Simulation summary

Compound; Symmetry; Theory; Remark; Result
amorphous B37N32H31 at 2.405 g/cm³; -; r²SCAN+rVV10; a learned potential made the glass; "E-modulus 282.043 GPa; ⟨CN⟩ 3.668; mean bond length 1.537 Å; ΔEf -0.561 eV/atom; P 12.547 GPa"
Mg5NiPt6; Immm; r2SCAN meta-GGA; metallic, and in good metals electrons carry most of the heat; "ratio of bulk to shear moduli (K/G) 2.26; longitudinal wave velocity 4.36 km s⁻¹; transverse sound velocity 2.30 km s⁻¹; average sound speed v_avg 2.57 km s⁻¹; Debye characteristic temperature 310 K; minimal lattice thermal conductivity (k_min) 0.82 W/m-K"